Calculated properties

Task: estimate the HSE06+D3 result for NbBr5 in P63/mmc.
Answer: total moment μ_tot 0.00 μB per formula unit

Q: What does GGA-PBE give for Cs2TlCrCl6 in Fm-3m?
A: The net moment per formula unit is 0.00 μB.

Q: What does r2SCAN+U give for KMn2F7 in Cmce?
A: The net moment is 0.00 μB/formula unit.

Task: estimate the r²SCAN result for SiB6 in R-3m.
Answer: total spin moment 0.55 μB per formula unit

Task: estimate the r²SCAN result for BaCa4V5O15 in P1 (remark: another spin order may be lower).
Answer: total moment μ_tot 2.77 μB per formula unit

Task: estimate the GGA-PBEsol result for CoRuNi2 in Pm (remark: doubtful; another spin order may be lower).
Answer: magnetic moment per formula unit 1.87 μB

Task: estimate the GGA-PBE result for FeCoNiAl in P4mm (remark: another spin order may be lower).
Answer: magnetic moment 4.39 μB per formula unit

Q: What does r²SCAN give for Li3YCl6 in R3?
A: The total magnetic moment per formula unit is 0.00 Bohr magnetons.

Task: estimate the r²SCAN result for Pb2CdRuO6 in C2/m.
Answer: magnetic moment 2.0 μB/formula unit

Task: estimate the GGA-PBEsol result for Heusler MgNi2Sn.
Answer: total moment μ_tot 0.00 μB per formula unit

Q: What does DFT-LDA give for BaLaFe2O6 in Fm-3m (remark: other calculations of this phase find no net moment)?
A: The total spin moment is 6.21 μB per formula unit.

Q: What does GGA-PBEsol give for CsCl-type PuSb (remark: another spin order may be lower)?
A: The total magnetic moment is 5.47 μB per formula unit.

Q: What does r²SCAN give for TiFe4Sn in F-43m?
A: The total spin moment is 8.08 μB per formula unit.

Task: estimate the r²SCAN result for ZnBe5N4 in Pmmn.
Answer: total magnetic moment 0.00 μB/formula unit

Task: estimate the r²SCAN result for Li2AuAl in F-43m.
Answer: total spin moment 0.00 μB/formula unit

Task: estimate the r²SCAN result for Nd2N in R-3m (remark: 4f moments left out).
Answer: total spin moment per formula unit 0.69 μB